Calculated properties

## trigonal Cs3FI2 (space group P-3m1)
r²SCAN results
unit cell volume: 274.0 Å³
number of formula units Z: 1

## tetragonal Sc2ZrZn (space group P4/mmm)
PBEsol results
unit-cell volume: 81.29 Å³
number of atoms in the cell: 4

## tetragonal AgZn4Ga4 (space group I4/mmm)
r²SCAN results
volume of the conventional unit cell: 288.5 Å³
number of formula units Z: 2
volume per atom: 16.03 Å³

## CsNiO2 (space group Pna21)
r2SCAN+U results
volume of the conventional unit cell: 283.4 Å³
number of atoms in the cell: 16
volume per atom: 17.71 Å³